Calculated properties

According to r²SCAN, Ti4MnPd3 in P4/mmm has an E_f of -0.46 eV atom⁻¹.
According to r2SCAN+rVV10, Ca₄IrO₆ in R3̄c has an E_f of -2.65 eV atom⁻¹.
According to r²SCAN, Sr2IrPt3Sb4 in P-4m2 has an E_f of -0.75 eV atom⁻¹.
According to PBEsol, Pb₆SnS₃Se₄ in Cm has an E_f of -0.53 eV atom⁻¹.
At the r²SCAN level, CuVF₆ in P1̄ shows an E_f of -2.66 eV atom⁻¹.
At the r²SCAN level, Mg₁₄HfCu in Amm2 shows an E_f of 0.06 eV atom⁻¹.
At the r²SCAN level, Cs₂TlCd₂F₇ in I4/mmm shows an E_f of -2.56 eV atom⁻¹.
At the r²SCAN level, Sc6Pd5In in Immm shows an E_f of -0.83 eV atom⁻¹.
At the r²SCAN level, a random alloy of Sr0.969Ni0.031O in Fm-3m shows an E_f of -2.90 eV atom⁻¹.
At the r²SCAN level, La₂Pt₃P in Fmmm shows an E_f of -1.33 eV atom⁻¹.
According to r²SCAN, LiAlW₂Si₃N₈ in Pmma has an E_f of -1.15 eV atom⁻¹.
At the r²SCAN level, α-NaAlO₂ shows an E_f of -2.79 eV atom⁻¹. Experimentally, NaAlO2 (Pna21) has a formation enthalpy of -1135.1 kJ/mol, or -2.9411 eV/atom (298 K).
At the r²SCAN level, Nb₂Ru₃Ga in P4/mmm shows an E_f of -0.39 eV atom⁻¹.
According to PET-OMat-S (machine-learned potential), HgCl₂ in P3m1 (remark: doubtful: it includes the strain energy of another functional's geometry) has an E_f of -0.71 eV atom⁻¹. As measured, HgCl2 (Pnma) has a formation enthalpy of -53.4 kcal/mol (291 K).
According to r2SCAN+rVV10, Mg7InBi6 in R3 has an E_f of -0.16 eV atom⁻¹.
According to r2SCAN+U, MgV3O8 in Cm has an E_f of -2.46 eV atom⁻¹.